At the rev-vdW-DF2 level, O2 Pb1 Sn1 (Cm) shows a unit cell volume of 297.3 Å³ and a number of formula units Z of 4. At the r2SCAN level, Co4 Ge4 V3 W1 (Pm) shows a volume of the unit cell of 152.5 Å³ and a number of atoms in the cell of 12.